First-principles data

Task: estimate the r2SCAN result for Ga2Zn2Y (I4/mmm) (remark: metallic, and in good metals electrons carry most of the heat).
Answer: electronic contribution to the thermal conductivity (WF law, PBEsol, 300 K) 51 W m⁻¹ K⁻¹, B/G 1.94, longitudinal elastic wave velocity (vl) 4.68 km s⁻¹, transverse wave speed cT 2.58 km s⁻¹, Debye velocity 2.88 km s⁻¹, Debye temperature θD 327 K and minimum lattice contribution to the thermal conductivity 0.80 W m⁻¹ K⁻¹

Task: estimate the r2SCAN result for Cu2TlS2 (I4/mmm) (remark: metallic, and in good metals electrons carry most of the heat).
Answer: Wiedemann–Franz electronic thermal conductivity at room temperature 17 W m⁻¹ K⁻¹, B/G 2.44, longitudinal elastic wave velocity (vl) 3.27 km s⁻¹, transverse wave speed cT 1.68 km s⁻¹, Debye velocity 1.89 km s⁻¹, Debye temperature θD 210 K and minimum lattice contribution to the thermal conductivity 0.51 W m⁻¹ K⁻¹